Simulation summary

1. ordered Ge0.5Si0.5O2 (P2): SevenNet-l3i5 (machine-learned potential) unit-cell volume 249.0 Å³, number of atoms in the cell 18
2. tungsten triselenide (Pm-3m): PET-MAD-S 1.6 (machine-learned potential) unit-cell volume 116.9 Å³, number of atoms in the cell 4, volume per atom 29.22 Å³
3. Ba2Sr3Nb10O30 (P1): DFT-r2SCAN cell volume 628.6 Å³, number of atoms in the cell 45, volume per atom 13.97 Å³
4. zinc thiogallate (P-3m1): DFT-r2SCAN volume of the unit cell (Z = 2) 275.1 Å³
5. Ni4Pt4FeMn (P2/m): SevenNet-0 (machine-learned potential) (remark: not the ground state) unit-cell volume 133.9 Å³, number of formula units Z 1
6. orthorhombic lanthanum indate: DFT-r2SCAN unit cell volume (Z = 4) 282.1 Å³
7. Li2Rb2SeTe (P4mm): PET-MAD-S 1.6 (machine-learned potential) conventional cell volume 176.1 Å³, number of atoms in the cell 6
8. In3AlAs4 (P1): DFT-PBEsol conventional cell volume 214.2 Å³, number of formula units Z 1
9. NiCoYLaSe6 (R3): DFT-HSE06 unit-cell volume (hexagonal axes, Z = 3) 619.8 Å³
10. Na2In2GeS6 (Cc): r2SCAN+rVV10 cell volume 1099 Å³, number of formula units Z 4
11. NiHfGe2Si2 (C2): PET-OMat-S (machine-learned potential) unit cell volume (12 atoms) 188.4 Å³, volume per atom 15.70 Å³
12. strontium aluminum tantalate (C2/m): PET-OMAD-S (machine-learned potential) volume of the conventional unit cell (Z = 2) 234.6 Å³